First-principles data

Formula; Method; Nb spin moment [μ_B]; Cr spin moment [μ_B]
cubic Laves phase NbCr2; LDA; 0.00; 0.00